First-principles data

lanthanum tantalum oxide (La3TaO7) in P-1 was studied in r2SCAN, where its Cv (T = 50 K) equals 45 J/(mol K), its Cv (T = 100 K) equals 109 J/(mol K), its Cv (T = 200 K) equals 189 J/(mol K), its Cv (T = 298 K) equals 226 J/(mol K), its Cv (T = 600 K) equals 260 J/(mol K) and its Cv (T = 1000 K) equals 268 J/(mol K).

Within PBEsol+DMFT, a (11-20)-oriented surface of Co-Al compound CoAl in P3m1 (4.0 Å thick film) is found to have a Sommerfeld coefficient of 34.56 mJ/(mol K²).

the Au-Zn-Sn compound Au6ZnSn in C2/m was studied in r2SCAN, where its hull distance equals 62 meV atom⁻¹, its energy of cohesion equals 3.20 eV per atom, its Fermi-level density of states equals 0.36 per eV per atom, its bare electronic specific heat coefficient γ equals 6.80 mJ/(mol K²), its density equals 15.45 g/cm^3 and its energy of formation including the spin-orbit interaction equals -0.042 eV per atom.

Rh2Bi3 in R-3c was studied in r2SCAN, where its hull distance equals 66 meV atom⁻¹, its energy of cohesion equals 3.69 eV per atom, its Fermi-level density of states equals 0.65 per eV per atom, its bare electronic specific heat coefficient γ equals 7.65 mJ/(mol K²), its density equals 11.46 g/cm^3 and its energy of formation including the spin-orbit interaction equals -0.079 eV per atom.

silver tin telluride (Ag6SnTe4) in Fmm2 was studied in r²SCAN+rVV10, where its Cv (T = 50 K) equals 180 J/(mol K), its Cv (T = 100 K) equals 242 J/(mol K), its Cv (T = 200 K) equals 265 J/(mol K), its Cv (T = 298 K) equals 271 J/(mol K), its Cv (T = 600 K) equals 274 J/(mol K) and its Cv (T = 1000 K) equals 274 J/(mol K).

Within r2SCAN, ordered Hg0.25Zn0.75O in Pmn2_1 is found to have a V(300 K) of 13.14 Å3/atom, a density ρ at room temperature of 7.28 g/cm^3, a static bulk modulus of 134 GPa, a K(T = 0 K) of 131 GPa, a K(T = 300 K) of 130 GPa and a C_p(300 K) of 41.4 J/(mol K).

the Mo-Ir compound MoIr3 in P6_3/mmc was studied in r2SCAN, where its vibrational entropy at 50 K equals 8.4 J/(mol K), its vibrational entropy at 100 K equals 38.4 J/(mol K), its vibrational entropy at 200 K equals 92.4 J/(mol K), its vibrational entropy at 298 K equals 128.8 J/(mol K), its vibrational entropy at 600 K equals 196.8 J/(mol K) and its vibrational entropy at 1000 K equals 247.2 J/(mol K).

Within r2SCAN, lanthanum platinum germanide (La3PtGe2) in Pnma is found to have a hull distance of 27 meV atom⁻¹, an energy of cohesion of 5.26 eV per atom, a Fermi-level density of states of 0.35 per eV per atom, a bare electronic specific heat coefficient γ of 4.98 mJ/(mol K²), a density of 7.62 g/cm^3 and an energy of formation including the spin-orbit interaction of -1.050 eV per atom.